Formula  Symmetry  Functional  Remark  Result
Cs3NaW2S8  P-3m1  r²SCAN  -  net moment m per formula unit 0.00 Bohr magnetons
La2MnPdO6  P21/c  r²SCAN  the magnetic order is undecided  net magnetic moment 0.00 μB per formula unit
ZnNi2O4  I41/a  r2SCAN+U  -  total spin moment 2.00 μB per formula unit
ReTe2  P-3m1  GGA-PBEsol  another spin order may be lower  total magnetization 1.07 μB per formula unit